Computed values

With r2SCAN+rVV10, we obtain for Hg3Bi2P4 in P1 a conventional cell volume of 1804 Å³ and a number of formula units Z of 8. Calculations on AlSe2 in P6_3/mmc with r2SCAN+D3(BJ) yield a conventional cell volume of 126.0 Å³ and a number of formula units Z of 2.